DFT results

PET-OMat-S (machine-learned potential) gives WNi (Pm3̄m, No. 221) (remark: without LO-TO splitting) a highest phonon wavenumber at q = 0 (without LO–TO splitting) of 46 cm-1.
PBE+D3(BJ) predicts that a 2D slab of vanadium diselenide (VSe₂) (P3̄m1, No. 164) (1-layer-thick film) has an energy of cleavage of 0.61 J m⁻².
r2SCAN+U gives K₂CrF₅ (P4/mmm, No. 123) a maximum local magnetic moment of 2.38 Bohr magnetons, a magnetization of 0.00 T and an energy of the lowest non-ferromagnetic order relative to the ferromagnetic state of -15 meV per magnetic atom.
GGA-PBEsol gives InBPSb (P3m1, No. 156) a lowest zone-centre optic mode frequency (negative when imaginary) of 54.30 cm-1.